{"compound": "F2 Fe2 O1 Pb2 S2", "space_group": "I4/mmm, No. 139", "method": "BEEF-vdW", "volume of the unit cell [Å³]": 309.2, "number of atoms in the cell": 18}